DFT results

Ba4Sc3TcO12 [Cmmm] / r2SCAN (on a learned potential's structures, which DFT didn't relax again where its forces were small, with any size correction from that potential's own relaxations) / hydrogen interstitial migration energy for three-dimensional diffusion 0.51 eV